Calculated properties

DyLuS3 [R3] / r²SCAN / density: 5.64 g/cm^3
Sb5Te4 [C2/m] / r²SCAN / density: 6.09 g/cm^3 / energy relative to competing phases: 11 meV atom⁻¹ / cohesive energy of the solid: 2.51 eV atom⁻¹ / density of states at the Fermi level: 0.03 per eV per atom
TaO2Br2 [P-1] / r2SCAN+rVV10 / density: 6.17 g/cm^3 / energy relative to competing phases: 25 meV atom⁻¹ / cohesive energy of the solid: 5.40 eV atom⁻¹
vacancy-ordered double perovskite Rb2TiI6 / r2SCAN+rVV10 / density: 4.54 g/cm^3 / energy relative to competing phases: -30 meV atom⁻¹ / cohesive energy of the solid: 2.96 eV atom⁻¹